Formula & Space group & System & Method & Result \\
\hline
NiCuAl & P3m1 & - & PET-OMat-S (machine-learned potential) & minimum optical phonon frequency ω_min at the Γ point (imaginary modes negative) 109.4 cm-1 \\
NaTl2Cl3 & I4/mmm & - & r²SCAN+rVV10 & magnetic moment per atom 0.0 μ_B/atom \\
marcasite-type RuSb2 & Pnnm & (100) surface, 9.0 Å film & GGA-PBE & WF 4.6 eV \\
Ti2B2O & R-3m & - & phonons alone in PBEsol, at 300 K & electronic mean free path ℓ at T = 300 K 10.1 nm \\
spinel ZnSc2Te4 & - & - & r²SCAN+rVV10 & ρ 5.34 g/cm3; formation energy with respect to competing phases 18 meV per atom; cohesive energy (E_coh) 4.04 eV per atom \\
Rb2Se3 & Cmc21 & - & HSE & calculated E_gap 1.6 eV \\
NaTlTe2 & I-42d & - & r²SCAN+rVV10 & ρ 5.17 g/cm3; formation energy with respect to competing phases 103 meV per atom; cohesive energy (E_coh) 2.59 eV per atom \\
SrHg & Pm-3m & - & PET-OMAD-S (machine-learned potential) & bulk modulus 31 GPa \\
MoSi2-type OsAl2 & - & +1% biaxial strain in the (110) plane & GGA-PBEsol & v_L (polycrystal) 6.251 km/s; transverse acoustic velocity v_T in polycrystalline form 3.848 km/s; Debye temperature from elastic constants 524.9 K \\
ZnSe & P4/nmm & free-standing 2D crystal, 4 layers & PET-OMAD-S+D3(BJ) (machine-learned potential) & energy of cleavage 0.6 J/m^2 \\
RbTl2SbF6 & Cm & - & HSE & calculated direct band gap 4.72 eV \\
TiSn3Se8 & P2/m & free-standing 2D crystal, 2 layers & PBE+D3(BJ) & energy of cleavage 0.4 J/m^2 \\